Within DFT-r2SCAN, Ag2CdSiTe4 [I-42m] is found to have a lowest ω_opt(Γ) (< 0 if imaginary) of 28.53 1/cm, a linear CTE α_avg (300 K) of 7.509 ppm/°C, a Grüneisen parameter at room temperature of 0.801, an isobaric heat capacity at room temperature of 192.40 J/(mol K) and a S_298.15 of 362.96 J/(mol K).
Sc3CoRh2Pt6 [C2/m] (-2.4% biaxial strain in the (001) plane) was studied in PBEsol+DMFT, where its Sommerfeld constant equals 56.18 mJ/(mol K²).
MgHfPt2 [Fm-3m] was studied in PET-OMAD-S (machine-learned potential), where its lowest ω_opt(Γ) (< 0 if imaginary) equals 69.68 1/cm, its linear CTE α_avg (300 K) equals 10.86 ppm/°C, its Grüneisen parameter at room temperature equals 2.204, its isobaric heat capacity at room temperature equals 97.48 J/(mol K) and its S_298.15 equals 171.60 J/(mol K).
Ag2SnTe2Se [Cmc21] was studied in r²SCAN+rVV10, where its isochoric molar heat capacity at 50 K equals 79.2 J/(mol K), its isochoric molar heat capacity at 100 K equals 120.6 J/(mol K), its isochoric molar heat capacity at 200 K equals 141.0 J/(mol K), its isochoric molar heat capacity at 298 K equals 145.8 J/(mol K), its isochoric molar heat capacity at 600 K equals 148.8 J/(mol K) and its isochoric molar heat capacity at 1000 K equals 149.4 J/(mol K).
Ba2CuNi3P8 [P-4m2] was studied in PBEsol+DMFT, where its Sommerfeld constant equals 15.71 mJ/(mol K²).
Within DFT-r2SCAN, magnesium tin nitride (MgSnN2) [I-42d, #122] is found to have a lowest ω_opt(Γ) (< 0 if imaginary) of 168.8 1/cm, a linear CTE α_avg (300 K) of 4.171 ppm/°C, a Grüneisen parameter at room temperature of 0.781, an isobaric heat capacity at room temperature of 73.00 J/(mol K) and a S_298.15 of 68.60 J/(mol K).
Within DFT-r2SCAN, lithium indium oxide (LiInO2) [I4_1/amd, #141] is found to have a S_vib(50 K) of 4.8 J/(mol K), a S_vib(100 K) of 20.4 J/(mol K), a S_vib(200 K) of 55.2 J/(mol K), a S_vib(298 K) of 84.8 J/(mol K), a S_vib(600 K) of 147.2 J/(mol K) and a S_vib(1000 K) of 196.4 J/(mol K).
CaY2Ag2Al7 [R-3m] was studied in DFT-r2SCAN, where its formation energy relative to the convex hull equals 0.0 meV atom⁻¹, its E_coh equals 3.90 eV/atom, its D(EF) equals 0.39 per eV per atom, its bare Sommerfeld coefficient equals 10.9 mJ/(mol K²) and its density ρ equals 4.39 g/cm³.
Within r²SCAN+rVV10, C2H8ONI [P-1, #2] is found to have an isochoric molar heat capacity at 50 K of 42 J/(mol K), an isochoric molar heat capacity at 100 K of 68 J/(mol K), an isochoric molar heat capacity at 200 K of 96 J/(mol K), an isochoric molar heat capacity at 298 K of 120 J/(mol K), an isochoric molar heat capacity at 600 K of 185 J/(mol K) and an isochoric molar heat capacity at 1000 K of 238 J/(mol K).
Within DFT-r2SCAN, BaNiNpS3 [Cmcm] is found to have a S_vib(50 K) of 25.2 J/(mol K), a S_vib(100 K) of 72.6 J/(mol K), a S_vib(200 K) of 150.6 J/(mol K), a S_vib(298 K) of 204.6 J/(mol K), a S_vib(600 K) of 305.4 J/(mol K) and a S_vib(1000 K) of 381.0 J/(mol K).
Within DFT-r2SCAN, magnesium hexafluorogermanate (MgGeF6) [R-3, #148] is found to have an isochoric molar heat capacity at 50 K of 22.4 J/(mol K), an isochoric molar heat capacity at 100 K of 64.8 J/(mol K), an isochoric molar heat capacity at 200 K of 125.6 J/(mol K), an isochoric molar heat capacity at 298 K of 156.0 J/(mol K), an isochoric molar heat capacity at 600 K of 186.4 J/(mol K) and an isochoric molar heat capacity at 1000 K of 194.4 J/(mol K).
AsLaRh2 [Cmcm, #63] was studied in DFT-r2SCAN, where its formation energy relative to the convex hull equals 0.0 meV atom⁻¹, its E_coh equals 5.43 eV/atom, its D(EF) equals 0.41 per eV per atom, its bare Sommerfeld coefficient equals 3.92 mJ/(mol K²) and its density ρ equals 8.97 g/cm³.
D019 Co3Mo [P6_3/mmc, #194] (-3% strain applied along the [1-100] axis) was studied in PBEsol+DMFT, where its Sommerfeld constant equals 17.916 mJ/(mol K²).
Within PBEsol+DMFT, Mo2Si [I4/mcm, #140] (+5.4% [100]/[001] shear strain) is found to have a Sommerfeld constant of 6.297 mJ/(mol K²).
Within DFT-r2SCAN, In3PdPt2Y3 [P-62m, #189] is found to have a formation energy relative to the convex hull of 0.0 meV atom⁻¹, an E_coh of 4.96 eV/atom, a D(EF) of 0.71 per eV per atom, a bare Sommerfeld coefficient of 15.03 mJ/(mol K²), a density ρ of 9.44 g/cm³ and a formation energy with SOC of -1.065 eV/atom.
AuSn with palladium occupying 4 out of 10 gold sites and lead occupying 2 out of 10 tin sites was studied in DFT-r2SCAN, where its volume change on formation from the elements equals -1.31 %, its enthalpy of formation equals -0.317 eV/atom and its energy above competing phases equals 0.0038 eV/atom.